Simulation summary

- CsLiTlSb (space group No. 160), 121Sb Mössbauer spectrum: r²SCAN+rVV10 Sb IS vs. InSb 0.42 mm/s, antimony nuclear quadrupole coupling e²Qq -1.61 mm/s, principal EFG component Vzz at the Sb site 3.67 ×10²¹ V/m², η of the EFG at Sb 0.00
- CrFe4Co (space group P4/mmm): DFT-r2SCAN bulk elastic modulus 173 GPa
- 4H-SiC with a B0.9Si0.1O1.55 overlayer: r²SCAN with hybrid band edges (remark: a learned potential made the glass; this method failed a lab check: barrier for electrons) electron injection barrier 3.756 eV
- ordered MgSe0.5S0.5 (space group No. 156), at a temperature of 300 K: DFT-r2SCAN third-order anharmonic force in classically sampled thermal configurations as a percent of the harmonic force 21, percent of heat-carrying phonon scattering due to four-phonon processes 12, off-diagonal contribution to lattice thermal conductivity in percent 0.00
- MgPdZn2Ga (space group No. 63): DFT-r2SCAN width of the photon-energy range with hyperbolic dispersion 0.00 eV, absorptive part ε2 of the interband dielectric function averaged from 800 to 2500 nm 35
- YZr3N4 (space group No. 221), point defect Ta_{Zr}, sublattice concentration 1/12: DFT-HSE06 electronic DOS in a window of about ±0.4 eV centered on the Fermi energy 0.255 states/eV per atom
- FrCs3CuBr3 (space group No. 38): vdW-DF2 Fr4CuBr3–Cs4CuBr3 mixing energy (Cmmm endmembers as reference) 0.258 meV atom⁻¹
- Mg3Sn2Te5 (space group No. 12): DFT-HSE06 computed lowest direct bandgap 1.108 eV